DFT results

r²SCAN run on C6H2N2TeBr2 (P21/c) finished: bulk modulus = 9 GPa
r²SCAN run on Rb2TiSi3O9 (P63/m) finished: formation energy relative to the convex hull = 0.0 meV per atom, E_coh per atom = 6.02 eV atom⁻¹, ρ_calc = 3.60 g/cm^3
r²SCAN run on cubic Lu2O3 finished: mean on-site interatomic force constant (IFC) for Lu = 261 N/m, mean on-site interatomic force constant (IFC) for O = 182 N/m
Boltzmann equation in r2SCAN run on Lu2WO6 (P2/c) finished: ratio of coherence conductivity κ_c to total lattice thermal conductivity κ_L at 300 K (BTE with the r2SCAN functional) = 9.65 %, r2SCAN anisotropy ratio (max/min) of the lattice thermal conductivity κ_L at 300 K = 1.3, lowest directional κ_L at 300 K (r2SCAN) = 4.38 W/(m K), mean phonon Γ/ω (r2SCAN, 300 K) = 2.0 %, BTE-calculated mean phonon thermal conductivity κ_ph at 300 K using the r²SCAN functional = 5.10 W/(m K)
r²SCAN run on Ca2BiVO6 (Cmc21) finished: hole Fröhlich coupling constant = 7.75, effective LO phonon energy ħω_LO = 54 meV
r²SCAN run on TiO(SO4) (C2/c) finished: shortest S–O distance = 1.45 Å, shortest Ti–O distance = 1.77 Å
HSE run on AuGeAs2 (C2/m) finished: lowest Γ-point phonon frequency excluding acoustic modes (imaginary reported as negative) = -38.14 1/cm
r2SCAN+U run on Cr2TiV2O10 (P21/c) finished: bulk modulus = 127 GPa
r²SCAN run on LuAlO3 (Imma) finished: V_zz(Lu) = -19.6 ×10²¹ V/m², η_Q(Lu) = 0.57, magnitude of e²qQ/h at the Lu site = 1655 MHz, position of the highest-frequency peak in the lutetium NQR spectrum = 343 MHz, V_zz(Al) = 0.62 ×10²¹ V/m², η_Q(Al) = 0.72
r²SCAN run on Ho6Zn23 (Fm-3m) finished: ħω_p (intraband, unscreened) = 3.33 eV, position of the lowest plasmon resonance = 12.94 eV, −Re(ε)/Im(ε) at a wavelength of 633 nm = 0.17, solar absorptivity of the opaque material = 37 %, luminous transmittance of a 10 nm thick film = 18 %, average interband contribution to Im(ε) in the 800–2500 nm range = 45
r2SCAN+rVV10 run on Cs2PO4 (P21/m) finished: m_h* along b = 4.8 m0, effective hole mass along a direction 18° from the a axis = 5.6 m0, m_h at 18° to the (001) plane normal = 9.1 m0
r²SCAN run on Ta4Nb3V (P4/mmm) finished: 11 component of the elastic stiffness tensor in Voigt notation = 258 GPa, 12 component of the elastic stiffness tensor in Voigt notation = 149 GPa, 13 component of the elastic stiffness tensor in Voigt notation = 136 GPa, 33 component of the elastic stiffness tensor in Voigt notation = 267 GPa, 44 component of the elastic stiffness tensor in Voigt notation = 47.7 GPa, 66 component of the elastic stiffness tensor in Voigt notation = 50.4 GPa
GGA-PBEsol run on BaSrTiSe4 (P21/m) finished: CBM effective mass = 1.04 m0
r²SCAN run on Cs2HgF6 (Fm-3m) finished: reflectance R at λ = 589 nm = 8.980 %, RI at 589 nm = 1.636, optical extinction coefficient at a wavelength of 589 nm = 0.491, RI at 193 nm = 1.534, optical extinction coefficient at a wavelength of 193 nm = 0.001
r²SCAN run on CoNi2 (Immm) finished: 11 component of the elastic stiffness tensor in Voigt notation = 441 GPa, 12 component of the elastic stiffness tensor in Voigt notation = 166 GPa, 13 component of the elastic stiffness tensor in Voigt notation = 75.2 GPa, 22 component of the elastic stiffness tensor in Voigt notation = 317 GPa, 23 component of the elastic stiffness tensor in Voigt notation = 174 GPa, 33 component of the elastic stiffness tensor in Voigt notation = 420 GPa
r²SCAN run on RhCu6Au2 (P6/mmm) finished: free-carrier plasma frequency = 5.09 eV, Fermi velocity v_F (rms) = 5.66 ×10⁵ m/s, ρλ = 11.8 ×10⁻¹⁶ Ω m², smallest principal plasma frequency = 4.54 eV, ħω_p (max) = 6.04 eV, resistivity × MFP along the best axis = 7.40 ×10⁻¹⁶ Ω m²